Calculated properties

| compound | symmetry | method | result |
|---|---|---|---|
| Zr6WIr5 | Immm | DFT-r2SCAN | unit-cell volume 430.1 Å³; number of atoms in the cell 24 |
| GePN3 | P21 | DFT-r2SCAN | unit-cell volume 119.5 Å³; number of formula units Z 2 |
| LiFeW2O8 | C2/c | r²SCAN+U | unit-cell volume 521.8 Å³; number of formula units Z 4 |
| LiInTe2 | P-3m1 | DFT-r2SCAN | unit-cell volume 109.5 Å³; number of atoms in the cell 4 |